First-principles data

With r²SCAN, we obtain for Ba2ScTaO6 in P4/mmm a unit cell volume of 140.1 Å³ and a number of formula units Z of 1. Calculations on Hf3TiAl2C2 in P3m1 with HSE06 yield a unit cell volume of 127.3 Å³ and a number of formula units Z of 1. Calculations on CoNiPt₂ in P-1 with HSE06 yield a unit cell volume of 110.5 Å³ and a number of atoms in the cell of 8. Calculations on CaB₂C₂ in I4/mcm with PBEsol yield a unit cell volume (Z = 4) of 207.6 Å³. With r2SCAN+rVV10, we obtain for Cs₂Bi₂US₆ in C2/m a unit cell volume (22 atoms) of 707.3 Å³ and a volume per atom of 32.15 Å³. Calculations on Cs₂RbAsF₆ in Fm-3m with PET-MAD-S 1.6 (machine-learned potential) yield a unit cell volume of 837.3 Å³, a number of atoms in the cell of 40 and a volume per atom of 20.93 Å³. With PBE, we obtain for AlCu in P4/nmm a unit cell volume (Z = 2) of 55.61 Å³. Calculations on 4H-tin diselenide in P6₃mc with PBE+D3(BJ) yield a unit cell volume of 152.7 Å³, a number of atoms in the cell of 6 and a volume per atom of 25.45 Å³. With MACE-MPA-0 (machine-learned potential), we obtain for Fe₃Co₂Pt₄ in C2/m a unit cell volume of 245.8 Å³ and a number of atoms in the cell of 18. Calculations on CsMgZn₃As₃ in Pmm2 with SG4 yield a unit cell volume of 186.0 Å³ and a number of formula units Z of 1. Calculations on Mn₇SiO₁₂ in I4₁/acd with revPBE+D3 (remark: D3 may have made this false) yield a unit cell volume (160 atoms) of 1710 Å³. Calculations on PbSrHf₂O₆ in Pmm2 with PBEsol yield a unit cell volume (10 atoms) of 141.0 Å³. With PBEsol, we obtain for Mo₇Al in Fm-3m a unit cell volume of 492.2 Å³ and a number of formula units Z of 4. Calculations on MnFeCo₂Ni₄ in P-4m2 with PBE yield a unit cell volume of 90.15 Å³, a number of formula units Z of 1 and a volume per atom of 11.27 Å³. Calculations on RuSi₅₁ in R3 with r²SCAN yield a unit cell volume (hexagonal axes) of 3139 Å³ and a number of formula units Z of 3. With rev-vdW-DF2, we obtain for WSnTe₄ in P3m1 a unit cell volume (6 atoms) of 171.0 Å³. Calculations on ordered Hf₀.₅Zr₀.₅SeTe in P2/m with BEEF-vdW yield a unit cell volume (6 atoms) of 180.7 Å³. Calculations on Sr4LaBiTe4 in I4/m with r2SCAN+rVV10 yield a unit cell volume of 740.4 Å³ and a number of atoms in the cell of 20. With MACE-MPA-0 (machine-learned potential), we obtain for LiZrRhSn in F-43m a unit cell volume (16 atoms) of 267.9 Å³ and a volume per atom of 16.74 Å³. With r²SCAN, we obtain for zinc-blende CdS in F-43m a unit cell volume (8 atoms) of 203.1 Å³. With PBEsol, we obtain for In₂GaAsSb₂ in P-4m2 a unit cell volume (Z = 2) of 364.9 Å³ and a volume per atom of 30.41 Å³. Calculations on LaAgBi₂ in P4/nmm with r²SCAN yield a unit cell volume of 229.3 Å³ and a number of atoms in the cell of 8. Calculations on CuCdCl₄·4H₂O in P-1 with r2SCAN+rVV10 yield a unit cell volume of 220.7 Å³ and a number of formula units Z of 1. Calculations on Mg₃Zr₂Ru in P4/mmm with PBEsol yield a unit cell volume (Z = 1) of 122.2 Å³ and a volume per atom of 20.37 Å³. With vdW-DF2, we obtain for SnClI in Pnma a unit cell volume (Z = 4) of 438.7 Å³. Calculations on Au₂SiBi₂ in P2₁/m with HSE06 yield a unit cell volume of 251.4 Å³, a number of atoms in the cell of 10 and a volume per atom of 25.14 Å³. Calculations on MgSc₂Ir in P4/mmm with vdW-DF-C09 yield a unit cell volume of 79.59 Å³ and a number of formula units Z of 1. Calculations on Hf₅O₉S in P-1 with r²SCAN yield a unit cell volume of 722.4 Å³ and a number of atoms in the cell of 60. With r²SCAN, we obtain for ErFe₅Al₇ in Imm2 a unit cell volume (Z = 2) of 374.1 Å³. Calculations on NbRuSi2 in I-4m2 with PBEsol yield a unit cell volume (Z = 2) of 112.3 Å³. Calculations on Pt₉Al in P-62m with PBEsol yield a unit cell volume of 446.4 Å³ and a number of atoms in the cell of 30. With r²SCAN, we obtain for ordered Al₁.₅Ga₀.₅TiO₅ in Cm a unit cell volume of 333.1 Å³ and a number of atoms in the cell of 32.